Simulation summary

Q: What does r²SCAN+rVV10 give for C₁₂H₁₅ClN₄O₈ [P1̄, No. 2]?
A: The energy above the hull (EAH) is 480 meV/atom, the cohesive energy of the solid is 4.50 eV atom⁻¹ and the mass density is 1.76 g cm⁻³.

Task: estimate the r²SCAN+rVV10 result for BiOF [Pnma] (at 300 K).
Answer: median group velocity of heat-carrying phonons along the direction of highest thermal conductivity 1.5 km s⁻¹ and τ_median of heat carriers along the axis of largest κ 2.1 ps

Task: estimate the r2SCAN meta-GGA result for Y₂Zn₁₇ [R3̄m, No. 166].
Answer: 1D u_rms(Y) at 298 K 0.079 angstrom and 1D u_rms(Zn) at 298 K 0.095 angstrom

Q: What does r²SCAN+rVV10 give for La₂H₂I₃Cl [P3m1, No. 156]?
A: The energy above the hull (EAH) is 3 meV/atom, the cohesive energy of the solid is 4.02 eV atom⁻¹, the mass density is 5.16 g cm⁻³ and the formation energy E_f calculated with spin–orbit coupling (SOC) is -1.666 eV atom⁻¹.